Calculated properties

## Mo1 N1 [P63/mmc]
BEEF-vdW results
unit-cell volume (8 atoms): 81.36 Å³

## Al1 Ga1 In2 O6 [R3]
PBEsol+D3(BJ) results
unit-cell volume (hexagonal axes): 323.1 Å³
number of formula units Z: 3
volume per atom: 10.77 Å³

## PbFCl-type BaFCl
PBE results
unit-cell volume (6 atoms): 143.4 Å³
volume per atom: 23.90 Å³

## Hf2 Nb3 Ru1 [P63/mmc]
r²SCAN results
unit-cell volume: 226.9 Å³
number of atoms in the cell: 12
volume per atom: 18.91 Å³